Calculated properties

Task: estimate the vdW-DF-C09 result for Au2 S3 Si1 (Cc).
Answer: orientationally averaged effective hole mass (harmonic average) 0.646 m_e

Task: estimate the HSE06+D3(BJ) result for C10H4Br4N2 (Cc) (at 4 GPa) (remark: doubtful).
Answer: orientationally averaged effective hole mass (harmonic average) 2.909 m_e